Calculated properties

Within DFT-PBE, ordered Ba0.5Sr0.5 (P4/mmm, tetragonal) (remark: doubtful: it includes the strain energy of another functional's geometry) is found to have a ΔH_mix from the Fm-3m end members Sr and Ba of 3.240 meV atom⁻¹.